r²SCAN+rVV10 gives Rb2AgMgCl5 (Cmc21) a mean Bader basin volume (Rb) of 26.6 Å³, a mean Bader basin volume (Ag) of 24.4 Å³, a mean Bader basin volume (Mg) of 5.8 Å³ and a mean Bader basin volume (Cl) of 31.6 Å³.
BEEF-vdW predicts that V5Ge (Cmmm) has a calculated band gap of 0.0 eV.
DFT (r2SCAN) gives LaZn5 (P6/mmm) an absorption of a small sphere in water (400 to 700 nm) of 13 μm²/μm³ and an absorption of a small sphere in water (700 to 1350 nm) of 4.1 μm²/μm³.
DFT (r2SCAN) predicts that the (101) surface of La2SnO5 (Pnma) (ending in SnO2 over LaO2) has an outer atoms move out from slab middle (Sn) of -0.05 Å.
SevenNet-l3i5 (machine-learned potential) predicts that BaSiTeO6 (P-6c2) has a lowest optical phonon at the zone centre (negative if imaginary) of 57.26 cm⁻¹.
DFT (r2SCAN) gives the (21-34) surface plane of Y3AlO6 (R-3) (Y2O3-terminated, with YO3 beneath) a surface energy of 1.3 J/m².
DFT (PBEsol) gives BaSr2Hf6N9 (P-31m) a volume of 13 Å³ per atom.
DFT (r2SCAN) gives rock-salt CaO (Fm-3m) a Frohlich mass (hole) of 1.4 m_e and a Frohlich mass (electron) of 0.61 m_e.
DFT (r2SCAN) predicts that NbNi2Zn2 (Cmmm) has a permittivity at 633 nm (ε1) of -12 and a permittivity at 633 nm (ε2) of 22.
r²SCAN + SOC gives hole carriers in Ga3AlSb4 (P-43m) (remark: The undoped crystal's own electrons and holes change the coefficient by 10 μV/K or more up to 10¹⁸ per cm³ at 600 K and up to 10¹⁹ at 900 K, and the second set's often at heavier doping and lower temperature too. Those values, of which some even have their sign reversed, hang on the gap, and on giving electrons and holes the same relaxation time. r2SCAN usually makes a gap too narrow. HSE06 gives these bands a gap of 0.83 eV) a highest power factor over relaxation time (with a coefficient of at least 100 microvolt per K, 600 K) of 14 ×10¹⁰ W/(m K² s) and a highest power factor over relaxation time (with a coefficient of at least 100 microvolt per K, 900 K) of 32 ×10¹⁰ W/(m K² s).
r²SCAN+rVV10 predicts that Ca2SiSe4 (Pnma) (at 300 K) has a frequency below which heat is carried in 100 nm grains (50%) of 49 cm-1 and a frequency below which heat is carried in 100 nm grains (90%) of 122 cm-1.
DFT (r2SCAN) predicts that B3GaP4 (P3m1) has a lowest optical phonon at the zone centre (negative if imaginary) of 99.52 cm⁻¹.
DFT (r2SCAN) gives Ag2VO3F (P21/c) a bulk over shear modulus of 4.53, a longitudinal sound speed of 4.04 km/s, a transverse sound speed of 1.67 km/s, a mean sound speed of 1.89 km/s, a Debye temperature of 239 K and a minimum lattice thermal conductivity of 0.74 W/(m K).
DFT (r2SCAN) gives Hf4ZrTi3 (Pmm2) a plasma frequency of 2.62 eV, a rms Fermi velocity of 2.41 ×10⁵ m/s, a resistivity times mean free path of 18.8 ×10⁻¹⁶ Ω m², a lowest plasma frequency of 2.44 eV, a highest plasma frequency of 2.94 eV and a resistivity times mean free path along best axis of 15.7 ×10⁻¹⁶ Ω m².
hybrid DFT (HSE06) predicts that AcNiReO6 (P312) has a calculated band gap of 2.4 eV.
DFT (r2SCAN) predicts that Sr2Zn3InAl4 (P-4m2) has a formation energy of -0.3 eV per atom.